Calculated properties

Formula & Space group & Theory & Calculated bandgap energy [eV] & observed \\
\hline
Zn₃(AsO₄)(BO₃) & Pna2₁ & DD-r²SCANH with spin-orbit coupling & 5.94 & - \\
HgIn₄As₄S & R3m & GGA-PBEsol & 0.00 & - \\
LuNbO4 & I41/amd & DD-r²SCANH & 6.63 & - \\
ZnTe & F-43m & HSE & 2.32 & band gap = 2.26 eV (bulk) \\